[r2SCAN] GaSc3O (space group #221): electron occupation of the 3d subshell per scandium atom = 1.9, DOS-weighted average of E − EF over occupied Sc 3d states = -2.28 eV, electron occupation of the 4s subshell per gallium atom = 1.2, DOS-weighted average of E − EF over occupied Ga 4s states = -6.99 eV, electron occupation of the 4p subshell per gallium atom = 2.8, DOS-weighted average of E − EF over occupied Ga 4p states = -2.44 eV
[r²SCAN + spin-orbit coupling] Sn2MgO3 (space group #62), conduction-band electrons: 900 K Seebeck coefficient when doped to 1e+18 carriers per cubic centimeter = -620 μV K⁻¹, 900 K Seebeck coefficient when doped to 1e+19 carriers per cubic centimeter = -425 μV K⁻¹, 900 K Seebeck coefficient when doped to 1e+20 carriers per cubic centimeter = -241 μV K⁻¹, 900 K Seebeck coefficient when doped to 1e+21 carriers per cubic centimeter = -110 μV K⁻¹
[r2SCAN] SnGaPdSr (space group #160): wavelength of the reflectance dip = 450 nm, R_min at the reflectivity dip = 35 %
[PBEsol] CoO (space group P42/mmc), on the lattice of CrO (remark: doubtful): largest on-site spin moment = 1.001 μB [lab value: unstrained CoO (NaCl type): ordered moment = 3.8 μB (for Co, low temperature, type 2 structure, moment 11.5 deg from [001], neutron diffraction)]
[HSE06] K4PbPu3O12 (space group Im-3m): calculated bandgap energy = 2.00 eV
[HSE06] Mn2Ca2O7 (space group #2): optical permittivity ε_opt = 4.04, refractive index (RI) = 2.01, refractive index anisotropy (Δn) = 0.210, reflectance in the transparent region below the gap = 0.113, electronic polarisability = 16.8 Å³ per formula unit
[r2SCAN] MgZn4O5 (space group P3m1), at 600 K: lattice thermal conductivity along the a axis within a single 100 nm grain = 11 W m⁻¹ K⁻¹, single-grain lattice thermal conductivity κl (b axis, 100 nm grain) = 11 W m⁻¹ K⁻¹, intragranular κ_lat along the c axis (grain size 100 nm) = 5.1 W m⁻¹ K⁻¹
[PBEsol + spin-orbit coupling] A15 OsMo3: relative increase in electrical resistivity with temperature at room temperature = 0.36 % per K, specific electrical resistance at 77 K = 13 μΩ·cm, 8 nm wire resistivity at room temperature along the best of three axes = 81 μΩ·cm, current-weighted electron mean free path at room temperature = 1.3 nm, Drude momentum relaxation time at room temperature = 3.0 fs, Wiedemann–Franz electronic thermal conductivity at room temperature = 9.8 W m⁻¹ K⁻¹
[r2SCAN] AgGd2 (space group #139): calculated bandgap energy = 0.00 eV
[r²SCAN+rVV10] C12H16Br2MnN8 (space group C2/c): average manganese spin moment with its induced spin polarisation included = 5 μB
[r²SCAN+U] NiCr3S6O24 (space group #146): electron occupation of the 2p subshell per oxygen atom = 4.9, band center ε_2p − E_VBM of occupied O states = -3.49 eV
[HSE06] C9H10AgNO3 (space group #4), (001) surface, terminated by 2 H over O, from the bulk band edges: CBM depth below vacuum = 1.40 eV